Q: What does r2SCAN give for Ho₃Cu₃Sb₄ (I-43d)?
A: The electron density of states mass is 0.41 m_e, the effective density of conduction states at 300 K is 6.6e+18 per cm³, the distance to the next conduction band is 0.00 eV, the hole mass is 0.89 m_e, the hole density of states mass is 4.0 m_e and the effective density of valence states at 300 K is 2e+20 per cm³.